| compound | space group | system | theory | remark | result |
|---|---|---|---|---|---|
| Ga₄Zn₄Ag | I4/mmm | - | r²SCAN | - | average volume per atom 16 Å³/atom |
| Cd₄OF₆ | P4₂/nmc | holes in the valence band | HSE06+SOC | The holes are so heavy that they may hop rather than move in bands, which the calculation assumes | absolute Seebeck coefficient S(T = 600 K) at doping level N = 1e+18 cm⁻³ 841 μV K⁻¹; absolute Seebeck coefficient S(T = 600 K) at doping level N = 1e+19 cm⁻³ 643 μV K⁻¹; absolute Seebeck coefficient S(T = 600 K) at doping level N = 1e+20 cm⁻³ 444 μV K⁻¹; absolute Seebeck coefficient S(T = 600 K) at doping level N = 1e+21 cm⁻³ 245 μV K⁻¹ |
| Tl₄SiO₄ | I4₁/a | - | QSGW | - | calculated Eg 4.8 eV |
| Rh₃La₂Ge | R-3m | - | r²SCAN | - | ħω_p (intraband, unscreened) 4.40 eV; lowest principal unscreened plasma frequency 3.95 eV; lowest plasmon energy 12.71 eV; localised surface plasmon Q factor (−ε1/ε2) for 633 nm light 0.00; percentage of solar radiation absorbed by an opaque slab 43 %; visible light transmittance of a 10 nm film 23 % |
| CaB₂O₄ | Cc | - | r²SCAN shifted to the HSE06 gap | - | direct-transition absorption onset at α = 1 × 10⁴ cm⁻¹ 7.94 eV; calculated blueshift of the absorption onset from the bandgap 0.20 eV; direct-transition absorption onset at α = 10 × 10⁴ cm⁻¹ 8.23 eV; optical absorption coefficient for vertical transitions at a wavelength of 589 nm 0.00 per μm; ideal PCE at 0.5 μm absorber thickness (direct transitions only) 0.0 % |
| cubic BaMoO₃ (100) with a hexagonal YB₂ (11-20) overlayer | - | - | r²SCAN+rVV10 | - | work of separation 2.35 J m⁻²; minimum atom–atom distance between film and substrate 2.17 Å; V_CPD -0.211 eV |
| crystalline Mo₃Al/Al₂O₃ gate stack, with 2 interfacial O atoms per nm² | - | - | r²SCAN | a learned potential made the glass; this method failed its lab check | EWF 4.343 eV |
| ZnAg₂GeTe₄ | I-4 | - | HSE06+SOC | - | intrinsic Seebeck coefficient at 600 K -145 μV K⁻¹; intrinsic Seebeck coefficient at 900 K -52 μV K⁻¹ |
| Eu₀.₂₅Bi₀.₇₅VO₄ | I4₁/amd | chemically disordered alloy | r²SCAN | - | heat of mixing 0.6 meV atom⁻¹; interaction parameter of mixing Ω_mix 0.019 eV per shared site; net magnetic spin moment μ_spin 0.25 Bohr magnetons per atom; ρ_calc 6.03 g cm⁻³; volume in excess of the Vegard's law prediction 0.0 % |
| film of cubic TbHg (100) on hexagonal Si₃N₄ (10-10) | - | - | r²SCAN+rVV10 with HSE06 band edges | this method failed a lab check: a barrier's change between two metals on one substrate; 4f levels left out | n-type Schottky barrier 3.02 eV; p-type Schottky barrier 2.77 eV |
| MnSiO₃ garnet | - | - | r²SCAN+U | - | hole effective mass in the ab plane 38 m_e; hole effective mass along [001] 47 m_e |
| RuMnW₂ | Fm-3m | - | HSE06 | - | magnetic moment per atom 0.5 Bohr magnetons per atom |
| Cu₅Bi₂B₄O₁₄ | P-1 | - | r²SCAN | - | Bader partial charge averaged over Bi sites 1.92 e; Bader partial charge averaged over Cu sites 1.21 e; Bader partial charge averaged over B sites 2.41 e; Bader partial charge averaged over O sites -1.40 e |
| (011)-oriented SeO₂ surface | P2₁2₁2₁ | O termination above Se, O and O | r²SCAN+rVV10 | - | displacement of surface oxygen atoms away from the middle of the slab 0.08 Å |
| ordered Sn₀.₁₂₅Ge₀.₂₅Si₀.₆₂₅ | Pmm2 | - | r²SCAN | - | average volume per atom 22 Å³/atom |
| Ba₂FeB₂O₆ | P-1 | at a temperature of 300 K | r²SCAN+U | - | lattice thermal conductivity along the a axis within a single 100 nm grain 2.3 W/m·K; lattice thermal conductivity along the b axis within a single 100 nm grain 2.1 W/m·K; κL ∥ c (within one 100 nm grain) 1.4 W/m·K |